Calculated properties

melt-quenched amorphous Al₂₅Hf₁₂.₅O₆₂.₅, Ti-for-Al substitution (Ti(Al)), arithmetic mean over sites | DFT-HSE06 (remark: this method missed its lab check; a learned potential made the glass; only 1 of 6 sites gave a value) | vertical trap level above the valence band edge for q = 0 → -1 6.08 eV | vertical CTL (0 → -1) depth from the CBM -0.19 eV